Simulation summary

TiTeSe4 (space group C2/m) by rVV10 => B0 35 GPa
Au5AlSn2 (space group C2/m) by r²SCAN => resistivity–mean free path product along the worst axis 16.2 ×10⁻¹⁶ Ω m²
NiVO4 (space group Imma), +1.2% biaxial strain in the (001) plane by r²SCAN => largest atomic spin magnetic moment 0.903 Bohr magnetons, ΔE vs. the undeformed cell 4.529 meV atom⁻¹, mean in-plane stress σ∥ (positive = tensile) 6.425 GPa
Sr2Rh4IrSn3 (space group P-4m2) by r²SCAN => Rh–Ir nearest-neighbor distance 2.59 angstrom, Rh–Sn nearest-neighbor distance 2.59 angstrom, Sr–Rh nearest-neighbor distance 3.41 angstrom
Ni2Mo3O8 (space group P63mc) by r²SCAN+U => Js 0.33 T
BaCa2Ge3O9 (space group P-1) by r²SCAN => Fröhlich coupling constant α for electrons 2.72, polaron binding energy for electrons 133 meV, polaron mass for electrons 0.77 m₀, hole Fröhlich parameter αh 12.4, effective longitudinal optical phonon frequency 47 meV
Tl2CeCu2Se4 (space group C2/m) by r²SCAN+rVV10 shifted to the HSE06 gap => static refractive index n(0) 3.09, ion-clamped dielectric constant 9.57, index of refraction at 589 nm 3.77, long-wavelength Δn 0.300, birefringence at 589 nm 0.523, optical absorption edge at 1 μm⁻¹ (direct transitions only) 1.43 eV
Zr2N2S (space group P63/mmc) by HSE06 => net magnetization 0.00 μ_B/atom
CdBeSe2 (space group I-42d) by r²SCAN => convex hull distance ΔE_hull 29 meV atom⁻¹, E_coh per atom 3.30 eV atom⁻¹, calculated density 5.23 g/cm3
ZrCoAs (space group Pnma) by r²SCAN => Zr 4d orbital occupancy per atom 3.3, occupied Zr 4d band center relative to the Fermi level -2.97 eV, Co 3d orbital occupancy per atom 8.0, occupied Co 3d band center relative to the Fermi level -1.92 eV, As 4s orbital occupancy per atom 1.5, occupied As 4s band center relative to the Fermi level -12.64 eV
Zn0.5625Mg0.4375S0.5Te0.5/MgSe heterojunction on InP(110) by HSE06 + spin-orbit coupling => CBO (MgSe relative to Zn0.5625Mg0.4375S0.5Te0.5) 0.041 eV, VBO (Zn0.5625Mg0.4375S0.5Te0.5 relative to MgSe) 1.112 eV, theoretical band gap of Zn0.5625Mg0.4375S0.5Te0.5 2.380 eV, theoretical band gap of MgSe 3.533 eV
KLaS2 (space group R-3m), fluorine on the sulfur site (F(S)), in the growth that favours it most by r²SCAN+rVV10 with HSE06 band edges => E_f(q = +1, EF = E_VBM) -2.15 eV, E_f(q = 0, EF = E_VBM) 1.26 eV
GdFe3(BO3)4 (space group P3121) by r²SCAN+U => mean atomic spin moment of gadolinium including its induced spin density 7 Bohr magnetons
BaP (space group P-62m), at 300 K by r²SCAN+rVV10 => a-axis phonon thermal conductivity κph 2.5 W/m-K, κph ∥ b 2.5 W/m-K, κph ∥ c 2.6 W/m-K
La2AuAl3 (space group P63/mmc) by r²SCAN => CIE 1976 lightness 81, a* -1, b* (CIELAB color) 1, chroma C* 1
LaAg2SnGe (space group I4mm) by r²SCAN => average volume per atom 22.8 Å³ per atom
ZrWCoSi2 (space group I-4m2) by PBEsol => lowest zone-center optical phonon frequency (negative if imaginary) 101.3 cm-1
Ho2Cu(SO4)2(TeO3)2 (space group P-1), at 600 K by r²SCAN => frequency below which phonons contribute 50% of κL 47 cm-1, frequency below which phonons contribute 90% of κL 370 cm-1
MoRu3 (space group Pmm2) by PET-OMAD-S (machine-learned potential) => relative energy vs. the P63/mmc polymorph 42.59 meV atom⁻¹
melt-quenched amorphous aluminum magnesium silicon zirconium oxynitride (Mg/(Al+Mg+Si+Zr) = 0.28, Si/(Al+Mg+Si+Zr) = 0.27, Zr/(Al+Mg+Si+Zr) = 0.15, N/(N+O) = 0.5) by r²SCAN+rVV10 (remark: a learned potential made the glass; this method failed its lab check; its conductivities tend to be low) => Allen-Feldman thermal conductivity at 100 K 0.479 W/m-K, Allen-Feldman thermal conductivity at 150 K 0.728 W/m-K, Allen-Feldman thermal conductivity at 200 K 0.909 W/m-K, Allen-Feldman thermal conductivity at 250 K 1.04 W/m-K, Allen-Feldman thermal conductivity at 400 K 1.26 W/m-K, Allen-Feldman thermal conductivity at 500 K 1.33 W/m-K
K5AgP2 (space group P63/mmc) by r²SCAN+rVV10 shifted to the HSE06 gap => n(E ⊥ c) at 589 nm 2.64, refractive index along the c axis at 589 nm 3.71
Ba2UF8 (space group I4/mmm) by r²SCAN+U => ⟨q_Bader⟩(Ba) 1.75 e, ⟨q_Bader⟩(U) 2.89 e, ⟨q_Bader⟩(F) -0.80 e
Mg4SnSiO8 (space group P3m1), -2% uniaxial strain along [1-100] by HSE06+BSE => binding energy of the first direct exciton 0.778 eV, n_BSE(589 nm) 1.856
LaNbS4 (space group I41/a) by r²SCAN => lowest zone-center optical phonon frequency (negative if imaginary) 60.46 cm-1, average ε∞ 7.608, n_avg (long-wavelength limit, mean over directions) 2.758